Calculated properties

monoclinic C14H14MnN10 [P21/c]
functional: r2SCAN+rVV10
electrons per atom (filled shells, Mn 3d): 5.2
band centre from the valence band top (filled shells, Mn 3d): -2.01 eV
electrons per atom (filled shells, C 2p): 2.6
band centre from the valence band top (filled shells, C 2p): -6.03 eV
electrons per atom (filled shells, N 2p): 3.2
band centre from the valence band top (filled shells, N 2p): -5.31 eV

tetragonal Sr2CuRuO6 [I4/m]
functional: r2SCAN+U
electrons per atom (filled shells, Cu 3d): 9.1
band centre from the Fermi level (filled shells, Cu 3d): -3.82 eV
electrons per atom (filled shells, Ru 4d): 5.4
band centre from the Fermi level (filled shells, Ru 4d): -4.87 eV
electrons per atom (filled shells, O 2p): 5.0
band centre from the Fermi level (filled shells, O 2p): -2.82 eV

Fe2Rh5Zn [I4/mmm]
functional: DFT (r2SCAN)
electrons per atom (filled shells, Fe 3d): 6.4
band centre from the Fermi level (filled shells, Fe 3d): -3.79 eV
electrons per atom (filled shells, Rh 4d): 8.4
band centre from the Fermi level (filled shells, Rh 4d): -2.73 eV
electrons per atom (filled shells, Zn 3d): 10
band centre from the Fermi level (filled shells, Zn 3d): -7.09 eV

cubic LaYMgIn [F-43m]
functional: DFT (r2SCAN)
electrons per atom (filled shells, In 5s): 1.2
band centre from the Fermi level (filled shells, In 5s): -5.54 eV
electrons per atom (filled shells, In 5p): 2.6
band centre from the Fermi level (filled shells, In 5p): -1.62 eV

tellurohauchecornite (BiNi9TeS8)
functional: DFT (r2SCAN)
electrons per atom (filled shells, Bi 6s): 1.9
band centre from the Fermi level (filled shells, Bi 6s): -10.89 eV
electrons per atom (filled shells, Bi 6p): 2.6
electrons per atom (filled shells, Ni 3d): 8.8
band centre from the Fermi level (filled shells, Ni 3d): -2.31 eV
electrons per atom (filled shells, Te 5s): 1.9

orthorhombic Na3SbO(PO4)2 [P212121]
functional: DFT (r2SCAN)
electrons per atom (filled shells, O 2p): 5.1
band centre from the valence band top (filled shells, O 2p): -2.54 eV

hexagonal distrontium germanide [P63/mmc]
functional: DFT (r2SCAN)
electrons per atom (filled shells, Ge 4s): 1.7
band centre from the Fermi level (filled shells, Ge 4s): -7.79 eV
electrons per atom (filled shells, Ge 4p): 4.4
band centre from the Fermi level (filled shells, Ge 4p): -1.56 eV

rhombohedral NiRh4Ga3 [R-3m]
functional: DFT (r2SCAN)
electrons per atom (filled shells, Ga 4p): 2.1
band centre from the Fermi level (filled shells, Ga 4p): -4.36 eV

hexagonal SrRh6SbAs3 [P-6m2]
functional: DFT (r2SCAN)
electrons per atom (filled shells, Rh 4d): 8.4
band centre from the Fermi level (filled shells, Rh 4d): -2.80 eV
electrons per atom (filled shells, Sb 5s): 1.5
band centre from the Fermi level (filled shells, Sb 5s): -11.02 eV
electrons per atom (filled shells, Sb 5p): 3.1
band centre from the Fermi level (filled shells, Sb 5p): -5.21 eV

Ba2MgFeO6 [Fm-3m]
functional: r2SCAN+U
electrons per atom (filled shells, Ba 5p): 5.9
band centre from the Fermi level (filled shells, Ba 5p): -9.93 eV
electrons per atom (filled shells, Fe 3d): 5.6
band centre from the Fermi level (filled shells, Fe 3d): -5.21 eV
electrons per atom (filled shells, O 2p): 5.1
band centre from the Fermi level (filled shells, O 2p): -1.96 eV

monoclinic NaLi4Cl5 [C2/m]
functional: DFT (r2SCAN)
electrons per atom (filled shells, Cl 3p): 5.8
band centre from the valence band top (filled shells, Cl 3p): -1.15 eV

orthorhombic KUO3Br [Cmcm]
functional: DFT (r2SCAN)
electrons per atom (filled shells, O 2p): 4.4
band centre from the valence band top (filled shells, O 2p): -2.68 eV
electrons per atom (filled shells, Br 4p): 5.5
band centre from the valence band top (filled shells, Br 4p): -1.33 eV